Computed values

Ti3Ta5Ir8Cu3Si8 (No. 38) by DFT (r2SCAN) → cell volume 842.4 Å³, number of formula units Z 2
InAlAsSb (No. 156) by DFT (LDA) → cell volume 111.6 Å³, number of formula units Z 1, volume per atom 27.90 Å³
YMoN2 (P-1) by DFT (r2SCAN) → cell volume 190.1 Å³, number of atoms in the cell 16, volume per atom 11.88 Å³
IrMoO5 (Pmma) by PET-MAD-S 1.6 (machine-learned potential) → cell volume 161.2 Å³, number of formula units Z 2, volume per atom 11.51 Å³
ScRh4In3 (No. 166) by r²SCAN+SOC → cell volume (hexagonal axes, 24 atoms) 393.5 Å³, volume per atom 16.39 Å³
orthorhombic perovskite MgGeO3 by hybrid DFT (HSE06) → cell volume 182.4 Å³, number of atoms in the cell 20, volume per atom 9.120 Å³
Ta3Co2Ga6 (No. 59) by DFT (PBE) → cell volume 328.5 Å³, number of formula units Z 2
InN (No. 187) by PET-OMat-S (machine-learned potential) → cell volume (Z = 1) 27.14 Å³
TiCoSi (No. 62) by PET-OMat-S (machine-learned potential) → cell volume 156.5 Å³, number of atoms in the cell 12
Hf2C (No. 136) by SCAN → cell volume 95.99 Å³, number of atoms in the cell 6
YSc2InN4 (No. 166) by PET-OMAD-S+D3(BJ) (machine-learned potential) → cell volume (hexagonal axes, Z = 3) 287.1 Å³
CaSiF6 (No. 225) by DFT (PBE) → cell volume (Z = 4) 504.0 Å³
Rb2TeO2F4 (No. 87) by DFT (r2SCAN) → cell volume (Z = 2) 344.1 Å³, volume per atom 19.12 Å³
CuAg7S4 (Cm) by rVV10 → cell volume 474.6 Å³, number of formula units Z 2
LaPd2Ge2 (No. 139) by SevenNet-0 (machine-learned potential) → cell volume 198.7 Å³, number of formula units Z 2
Mg6Be24Se25S5 (No. 6) by r²SCAN+rVV10 → cell volume (Z = 1) 1037 Å³
Ga2O3 (R-3) by rMS-RPBEl (remark: doubtful: the cell isn't fully relaxed) → cell volume (hexagonal axes) 314.6 Å³, number of formula units Z 6, volume per atom 10.49 Å³
NaAcS2 (No. 194) by DFT (r2SCAN) → cell volume 227.0 Å³, number of atoms in the cell 8
Mg6RhO8 (No. 225) by DFT (r2SCAN) → cell volume (Z = 4) 599.4 Å³
CaLaGe2 (Amm2) by DFT (r2SCAN) → cell volume (Z = 2) 206.6 Å³
hexagonal LaBr3 by DFT (PBE) → cell volume (Z = 2) 258.5 Å³
Ba2RuZnN (No. 123) by HISS+SOC → cell volume 124.8 Å³, number of atoms in the cell 5
Y5Sn3Se (No. 193) by DFT (r2SCAN) → cell volume 484.2 Å³, number of formula units Z 2
VWSi (No. 216) by DFT (PBEsol) → cell volume 200.6 Å³, number of formula units Z 4
YMgCo (P-62m) by DFT (r2SCAN) → cell volume 185.3 Å³, number of formula units Z 3
Ge3Sn (No. 156) by GFN1-xTB (tight binding) → cell volume 104.6 Å³, number of atoms in the cell 4
TaNiSi (C2/m) by DFT (r2SCAN) → cell volume (12 atoms) 159.5 Å³
VFeIrNi (No. 47) by DFT (r2SCAN) (remark: doubtful) → cell volume (Z = 1) 49.81 Å³
Cd5HgS3Se3 (No. 6) by revPBE+D3(BJ) → cell volume 322.6 Å³, number of atoms in the cell 12, volume per atom 26.88 Å³
olivine-type Cd2GeO4 (No. 62) by optB88-vdW → cell volume 393.1 Å³, number of formula units Z 4
Co7Cu (Fm-3m) by DFT (PBEsol) → cell volume 334.5 Å³, number of formula units Z 4, volume per atom 10.45 Å³
Hg2Mg4S3Se3 (No. 156) by DFT (PBEsol) → cell volume 302.4 Å³, number of formula units Z 1